First-principles data

compound	symmetry	method	result
Ni12SiAs3	P4/mmm, #123	r²SCAN	energy above the convex hull 58 meV atom⁻¹; cohesive energy per atom 4.51 eV/atom; total density of states (TDOS) at EF 0.74 per eV per atom; band-structure Sommerfeld coefficient γ_band 28.0 mJ/(mol K²); ρ 9.03 g cm⁻³
Zr2Mn3	Fdd2, #43	r²SCAN	energy above the convex hull 108 meV atom⁻¹; cohesive energy per atom 4.26 eV/atom; total density of states (TDOS) at EF 0.77 per eV per atom; band-structure Sommerfeld coefficient γ_band 9.10 mJ/(mol K²); ρ 6.40 g cm⁻³
Ba2Ta15O32	R-3, #148	r²SCAN	energy above the convex hull 0.0 meV atom⁻¹; cohesive energy per atom 7.39 eV/atom; total density of states (TDOS) at EF 0.20 per eV per atom; band-structure Sommerfeld coefficient γ_band 23.5 mJ/(mol K²); ρ 9.30 g cm⁻³; formation enthalpy with spin-orbit coupling -3.009 eV/atom
Y11Co4In9	Cmmm, #65	r²SCAN	energy above the convex hull 12 meV atom⁻¹; cohesive energy per atom 4.07 eV/atom; total density of states (TDOS) at EF 0.49 per eV per atom; band-structure Sommerfeld coefficient γ_band 27.8 mJ/(mol K²); ρ 6.50 g cm⁻³
TiCr2Co9	R3m, #160	r²SCAN	energy above the convex hull 123 meV atom⁻¹; cohesive energy per atom 4.46 eV/atom; total density of states (TDOS) at EF 0.78 per eV per atom; band-structure Sommerfeld coefficient γ_band 22.2 mJ/(mol K²); ρ 8.44 g cm⁻³
MgTa2Ni9	P4/mmm, #123	r²SCAN	energy above the convex hull 6 meV atom⁻¹; cohesive energy per atom 5.22 eV/atom; total density of states (TDOS) at EF 0.12 per eV per atom; band-structure Sommerfeld coefficient γ_band 3.5 mJ/(mol K²); ρ 10.64 g cm⁻³; formation enthalpy with spin-orbit coupling -0.269 eV/atom
Zr7As2P2	Imm2	r²SCAN	energy above the convex hull 19 meV atom⁻¹; cohesive energy per atom 5.95 eV/atom; total density of states (TDOS) at EF 0.47 per eV per atom; band-structure Sommerfeld coefficient γ_band 12.2 mJ/(mol K²); ρ 6.58 g cm⁻³
BaAg2O3	Pmmn, #59	r²SCAN	energy above the convex hull 74 meV atom⁻¹; cohesive energy per atom 3.81 eV/atom; total density of states (TDOS) at EF 0.25 per eV per atom; band-structure Sommerfeld coefficient γ_band 3.54 mJ/(mol K²); ρ 6.50 g cm⁻³
EuPtAs	I41md, #109	r²SCAN	energy above the convex hull 0.0 meV atom⁻¹; cohesive energy per atom 4.82 eV/atom; total density of states (TDOS) at EF 0.73 per eV per atom; band-structure Sommerfeld coefficient γ_band 5.16 mJ/(mol K²); ρ 10.53 g cm⁻³; formation enthalpy with spin-orbit coupling -1.229 eV/atom
In3Se2S2	C2/m, #12	r2SCAN+rVV10	energy above the convex hull 100 meV atom⁻¹; cohesive energy per atom 3.40 eV/atom; total density of states (TDOS) at EF 0.17 per eV per atom; band-structure Sommerfeld coefficient γ_band 2.80 mJ/(mol K²); ρ 4.85 g cm⁻³
AgIn3	P4/mmm	r²SCAN	energy above the convex hull 53 meV atom⁻¹; cohesive energy per atom 2.51 eV/atom; total density of states (TDOS) at EF 0.36 per eV per atom; band-structure Sommerfeld coefficient γ_band 3.36 mJ/(mol K²); ρ 8.08 g cm⁻³
Zr4Cu	I4/m, #87	r²SCAN	energy above the convex hull 67 meV atom⁻¹; cohesive energy per atom 5.34 eV/atom; total density of states (TDOS) at EF 1.11 per eV per atom; band-structure Sommerfeld coefficient γ_band 13.05 mJ/(mol K²); ρ 6.83 g cm⁻³
Mg2Zn16Ga	R3m, #160	r²SCAN	energy above the convex hull 43 meV atom⁻¹; cohesive energy per atom 1.58 eV/atom; total density of states (TDOS) at EF 0.26 per eV per atom; band-structure Sommerfeld coefficient γ_band 11.8 mJ/(mol K²); ρ 6.62 g cm⁻³
PdAgAu6	P4/mmm, #123	r²SCAN	energy above the convex hull 0.0 meV atom⁻¹; cohesive energy per atom 3.52 eV/atom; total density of states (TDOS) at EF 0.27 per eV per atom; band-structure Sommerfeld coefficient γ_band 5.12 mJ/(mol K²); ρ 16.92 g cm⁻³; formation enthalpy with spin-orbit coupling -0.080 eV/atom
HfPdAs2	P4/nmm	r²SCAN	energy above the convex hull 96 meV atom⁻¹; cohesive energy per atom 4.73 eV/atom; total density of states (TDOS) at EF 0.60 per eV per atom; band-structure Sommerfeld coefficient γ_band 5.68 mJ/(mol K²); ρ 10.41 g cm⁻³; formation enthalpy with spin-orbit coupling -0.671 eV/atom
NbPd5Pt6	Immm, #71	r²SCAN	energy above the convex hull 0.0 meV atom⁻¹; cohesive energy per atom 5.38 eV/atom; total density of states (TDOS) at EF 1.11 per eV per atom; band-structure Sommerfeld coefficient γ_band 31.6 mJ/(mol K²); ρ 16.33 g cm⁻³; formation enthalpy with spin-orbit coupling -0.292 eV/atom
Pt12In3Al	P4/mmm, #123	r²SCAN	energy above the convex hull 6 meV atom⁻¹; cohesive energy per atom 5.44 eV/atom; total density of states (TDOS) at EF 0.76 per eV per atom; band-structure Sommerfeld coefficient γ_band 28.5 mJ/(mol K²); ρ 17.8 g cm⁻³; formation enthalpy with spin-orbit coupling -0.472 eV/atom
VMn3Ga2C2	P3m1, #156	r²SCAN	energy above the convex hull 26 meV atom⁻¹; cohesive energy per atom 4.68 eV/atom; total density of states (TDOS) at EF 0.26 per eV per atom; band-structure Sommerfeld coefficient γ_band 4.80 mJ/(mol K²); ρ 6.83 g cm⁻³
LaNi3CuAl	P-6m2, #187	r²SCAN	energy above the convex hull 42 meV atom⁻¹; cohesive energy per atom 4.58 eV/atom; total density of states (TDOS) at EF 0.45 per eV per atom; band-structure Sommerfeld coefficient γ_band 6.36 mJ/(mol K²); ρ 7.46 g cm⁻³
Ta2WRh	P4/mmm, #123	r²SCAN	energy above the convex hull 50 meV atom⁻¹; cohesive energy per atom 7.61 eV/atom; total density of states (TDOS) at EF 0.67 per eV per atom; band-structure Sommerfeld coefficient γ_band 6.32 mJ/(mol K²); ρ 16.49 g cm⁻³; formation enthalpy with spin-orbit coupling -0.282 eV/atom
CaIrGa4	Pmma, #51	r²SCAN	energy above the convex hull 42 meV atom⁻¹; cohesive energy per atom 3.98 eV/atom; total density of states (TDOS) at EF 0.21 per eV per atom; band-structure Sommerfeld coefficient γ_band 2.94 mJ/(mol K²); ρ 7.75 g cm⁻³; formation enthalpy with spin-orbit coupling -0.548 eV/atom
Ni5ZnSb	P4/mmm, #123	r²SCAN	energy above the convex hull 69 meV atom⁻¹; cohesive energy per atom 3.97 eV/atom; total density of states (TDOS) at EF 0.62 per eV per atom; band-structure Sommerfeld coefficient γ_band 10.22 mJ/(mol K²); ρ 8.84 g cm⁻³; formation enthalpy with spin-orbit coupling -0.075 eV/atom
Re2Co21B6	Fm-3m	r²SCAN	energy above the convex hull 34 meV atom⁻¹; cohesive energy per atom 5.32 eV/atom; total density of states (TDOS) at EF 0.95 per eV per atom; band-structure Sommerfeld coefficient γ_band 65.2 mJ/(mol K²); ρ 9.95 g cm⁻³; formation enthalpy with spin-orbit coupling -0.098 eV/atom
Y3RuIn2	Cmmm, #65	r²SCAN	energy above the convex hull 30 meV atom⁻¹; cohesive energy per atom 4.44 eV/atom; total density of states (TDOS) at EF 0.41 per eV per atom; band-structure Sommerfeld coefficient γ_band 5.88 mJ/(mol K²); ρ 6.86 g cm⁻³